TlCl (space group Pm-3m, #221) / PET-MAD (a learned potential that was trained on r2SCAN), at its own relaxed structure and not DFT's / unit-cell volume 56.50 Å³ / number of atoms in the cell 2
Sn3Co2Mn (space group Cmmm, #65) / r2SCAN / unit-cell volume 214.4 Å³ / number of atoms in the cell 12 / volume per atom 17.87 Å³
In3MnBa (space group Pm-3m, #221) / r2SCAN / unit cell volume (Z = 1) 142.2 Å³ / volume per atom 28.43 Å³
Sc6S2Se2Te5 (space group C2/m, #12) / rev-vdW-DF2 / unit-cell volume (30 atoms) 805.2 Å³ / volume per atom 26.84 Å³
Mg3Y3N (space group Fd-3m, #227) / r2SCAN / unit cell volume (Z = 16) 2517 Å³
Mo2MnCl12 (space group R-3, #148) / r2SCAN+U+rVV10 / volume of the unit cell (hexagonal axes) 1062 Å³ / number of atoms in the cell 45
Ga2ZnTi (space group C2/m, #12) / PET-OMat-S (machine-learned potential) / cell volume V (8 atoms) 123.0 Å³
TaMo6 (space group I4/mmm) / SevenNet-0 (machine-learned potential) / volume of the conventional unit cell (14 atoms) 228.4 Å³ / volume per atom 16.31 Å³
cooperite (PtS) / r2SCAN / unit cell volume (4 atoms) 74.68 Å³
Ga3AlGeO8 (space group Cm, #8) / r2SCAN / cell volume V 274.3 Å³ / number of formula units Z 2
Au2Pd6Sc (space group P4_2/mnm, #136) / r2SCAN / cell volume 284.4 Å³ / number of atoms in the cell 18
L12 Pd3La / RPBE / unit-cell volume (Z = 1) 78.12 Å³
Pd4FeMn3 (space group P2/m, #10) / PBEsol / cell volume V (Z = 1) 112.4 Å³
AlCd2 (space group Immm, #71) / r2SCAN / cell volume 121.1 Å³ / number of formula units Z 2 / volume per atom 20.18 Å³
GaHfSc2 (space group P-3m1, #164) / r2SCAN / cell volume V (24 atoms) 499.7 Å³
Hg2Zn2STe2Se (space group Pm) / r2SCAN / unit cell volume 223.9 Å³ / number of formula units Z 1 / volume per atom 27.99 Å³